First-principles data

Q: What does PET-MAD corrected by r²SCAN+rVV10, by classical dynamics give for monoclinic Na₅WSbSe₈ (space group C2) (element: Na, temperature: 600, vacancies: 2)?
A: The log10 of the Na tracer diffusion coefficient (or its upper bound) at 600 K with 2% Na vacancies, from MD with a DFT-corrected potential is -4.82 cm²/s, the base-10 logarithm of the partial ionic conductivity of sodium at 600 K with 2% of Na sites unoccupied (value or upper bound) is 0.00 log₁₀ of S/cm and the Arrhenius barrier E_act for Na diffusion at a vacancy fraction of 2% on Na sites, by MD with a DFT-corrected force field is 0.12 eV.